DFT results

r2SCAN+rVV10 predicts that Sb2B4O12C2 (space group P21/c, no. 14) has a unit cell volume (Z = 2) of 478.0 Å³.
r2SCAN gives Pd2NaH (space group Fd-3m, no. 227) a volume of the conventional unit cell of 508.3 Å³ and a number of atoms in the cell of 32.
r2SCAN+rVV10 predicts that ZnCN2 (space group I-42d, no. 122) has a conventional cell volume of 409.9 Å³, a number of formula units Z of 8 and a volume per atom of 12.81 Å³.
PET-MAD-S 1.6 (machine-learned potential) gives ordered RbZn0.5Hg0.5F3 (space group Fm-3m, no. 225) a volume of the conventional unit cell (40 atoms) of 640.7 Å³ and a volume per atom of 16.02 Å³.
r2SCAN predicts that LaSnO (space group P4/nmm) has a volume of the unit cell (6 atoms) of 140.8 Å³.
PW91 predicts that Si3Ge5 (space group P-43m) has a volume of the conventional unit cell of 179.7 Å³ and a number of formula units Z of 1.
r2SCAN gives SnPt3Li6 (space group R3m, no. 160) a unit-cell volume (hexagonal axes, Z = 3) of 438.9 Å³.
PET-MAD-S 1.6 (machine-learned potential) gives Zn2Ag2LaMg (space group P-3m1, no. 164) a unit cell volume (Z = 1) of 123.3 Å³.
r2SCAN gives Al7Ag (space group Fm-3m, no. 225) a cell volume (32 atoms) of 515.9 Å³.
PET-MAD-S 1.6 (machine-learned potential) predicts that Ga2InNSb2 (space group I-4m2, no. 119) has a cell volume V of 282.5 Å³, a number of formula units Z of 2 and a volume per atom of 23.54 Å³.
PBE gives M-type TaLuO4 a unit cell volume (Z = 4) of 287.5 Å³.
PBEsol predicts that PtPb4 (space group P4/nbm) has a volume of the unit cell (Z = 2) of 266.6 Å³.
SevenNet-l3i5 (machine-learned potential) predicts that CsMnBr3 (space group P63/mmc) (remark: not the ground state) has a unit cell volume (Z = 2) of 349.9 Å³ and a volume per atom of 34.99 Å³.
r2SCAN gives ScGa4YN6 (space group P3m1, no. 156) a volume of the unit cell of 155.0 Å³, a number of atoms in the cell of 12 and a volume per atom of 12.92 Å³.
r2SCAN gives Cu2Ni (space group Fm-3m, no. 225) a cell volume V of 159.4 Å³ and a number of formula units Z of 4.
r2SCAN gives TlSrLiCl6 (space group P312, no. 149) a cell volume V of 243.7 Å³, a number of formula units Z of 1 and a volume per atom of 27.08 Å³.